{"formula": "TaPt4Ni4", "sg": "I4/mmm", "xc": "AM05", "remark": "another spin order may be lower", "net moment per formula unit [μB]": 0.92}
{"formula": "B9P11", "sg": "Pm, no. 6", "xc": "r²SCAN+rVV10", "net moment per formula unit [μB]": 0.00}
{"formula": "Cs2Al2Sb2O7", "sg": "P-3m1", "xc": "r2SCAN meta-GGA", "net moment per formula unit [μB]": 0.00}
{"formula": "NiNbGe2", "sg": "P4/nmm, no. 129", "xc": "r2SCAN meta-GGA", "net moment per formula unit [μB]": 0.00}
{"formula": "FeYC", "sg": "P4/mmm, no. 123", "xc": "r2SCAN meta-GGA", "net moment per formula unit [μB]": 0.00}
{"formula": "PtCo2W", "sg": "I-4m2, no. 119", "xc": "HSE06 hybrid DFT", "net moment per formula unit [μB]": 3.15}
{"formula": "VNiBi", "sg": "P63/mmc", "xc": "GGA-PBEsol", "remark": "not the ground state", "net moment per formula unit [μB]": 1.26}
{"formula": "lead scandium niobate", "sg": "Pa-3, no. 205", "xc": "r2SCAN meta-GGA", "net moment per formula unit [μB]": 0.00}
{"formula": "Cu2SiTeS2", "sg": "Imm2, no. 44", "xc": "r²SCAN+rVV10", "net moment per formula unit [μB]": 0.00}
{"formula": "CrB-type tantalum monoboride", "xc": "r2SCAN meta-GGA", "net moment per formula unit [μB]": 0.00}
{"formula": "PuPt", "sg": "R-3m", "xc": "HSE06 hybrid DFT", "remark": "not the ground state", "net moment per formula unit [μB]": 5.30}
{"formula": "FeSrSi2O6", "sg": "I4/m, no. 87", "xc": "r²SCAN+U", "net moment per formula unit [μB]": 0.00}
{"formula": "GaIn3Pt4Nb4", "sg": "Pmm2, no. 25", "xc": "r²SCAN+rVV10", "net moment per formula unit [μB]": 0.00}
{"formula": "copper zinc germanium selenide", "sg": "P-42c, no. 112", "xc": "r2SCAN meta-GGA", "net moment per formula unit [μB]": 0.00}
{"formula": "MnNi2Pd", "sg": "P4/mmm", "xc": "r2SCAN meta-GGA", "net moment per formula unit [μB]": 5.5}
{"formula": "Pd6LaSi4", "sg": "P-6m2, no. 187", "xc": "DFT-LDA", "net moment per formula unit [μB]": 0.00}
{"formula": "NiCeGe3", "sg": "I4mm, no. 107", "xc": "DFT-LDA", "net moment per formula unit [μB]": 0.61}
{"formula": "CuFe2GeC2O4F12", "sg": "C2/c", "xc": "r²SCAN+U+rVV10", "net moment per formula unit [μB]": 9.00}
{"formula": "TiAu2", "sg": "I4/mmm", "xc": "HSE06 hybrid DFT", "remark": "other calculations of this phase find no net moment", "net moment per formula unit [μB]": 0.80}
{"formula": "RuNiSmGe2", "sg": "I-4m2, no. 119", "xc": "HSE06 hybrid DFT", "remark": "doubtful: the run may have ended in a false, metastable or unconverged electronic or spin state; another spin order may be lower", "net moment per formula unit [μB]": 5.96}
{"formula": "Cd3MnS4", "sg": "P-43m", "xc": "r²SCAN+rVV10", "net moment per formula unit [μB]": 0.00}
{"formula": "ScIO6Se", "sg": "P3, no. 143", "xc": "r2SCAN meta-GGA", "net moment per formula unit [μB]": 0.00}
{"formula": "MnPb2O4", "sg": "P-421c, no. 114", "xc": "GGA-PBE", "remark": "in its own antiferromagnetic order", "net moment per formula unit [μB]": 0.00}
{"formula": "CuLuEuS3", "sg": "Cmcm, no. 63", "xc": "r2SCAN meta-GGA", "net moment per formula unit [μB]": 7.00}